Computed values

crystal	space group	system	method	result
InGaZnO4	P2/m, #10	Si substitutional on Ga next to a Mg substitutional on Zn, an ordered alloy	HSE06	net spin moment (charge +1) 0 μB
Si	-	Zn on a lattice site next to Pt on a lattice site	HSE06	net spin moment (charge 0) 0 μB; net spin moment (charge -1) 1 μB